Computed values

r2SCAN+U gives Cr2 Mn1 O8 [P-1] a ρ of 3.19 g/cm^3 and a ΔE vs. competing phases of 52 meV atom⁻¹.